Compound, Symmetry, System, Method, Binding energy of a single interstitial He atom [eV], Change in cell volume induced by one extra helium atom [Å3], net cell magnetic moment change ΔM for one added He atom [μB]
tetragonal LaTh4N5, "I4/m, no. 87", helium interstitial (He_i), DFT-r2SCAN, -2.15, 4.6, 0.00